First-principles data

VBe2BaF8 (R-3, #148) / r²SCAN+U / total spin moment per formula unit 3.0 μB
RhBa3N3 (P6_3/m, #176) / r²SCAN+rVV10 / net magnetic moment 1.21 μB/formula unit
Cd5Co2Zr4 (P2/m, #10) / PBE / net moment per formula unit 0.00 μB
MoF3 (Pm-3m) / HSEsol (remark: other calculations of this phase find no net moment) / total magnetic moment 3.0 μB per formula unit
Fe4Ir2PtNi (C2/m) / LAK (remark: another spin order may be lower) / total magnetic moment 14.96 μB per formula unit
TiIBr (Pmn21) / r²SCAN+U+rVV10 / total spin moment per formula unit 0.00 μB
Ni4Ga3Sb (R3) / r²SCAN+rVV10 / total spin moment 0.00 μB per formula unit
FeB (Cmcm, #63) / PBEsol / net magnetic moment 1.13 μB/formula unit
In2Eu3P4 (Pnnm, #58) / r2SCAN / net magnetic moment per formula unit 20.96 μB
BaIrSiO6 (P312) / MN15-L (remark: another spin order may be lower) / total spin moment 2.97 μB/formula unit
GaCoMo4S8 (F-43m, #216) / BEEF-vdW (remark: another spin order may be lower) / total magnetic moment 1.99 μB per formula unit
Zn2CuCa2P3 (P6_3/mmc, #194) / r²SCAN+rVV10 / net moment per formula unit 0.00 μB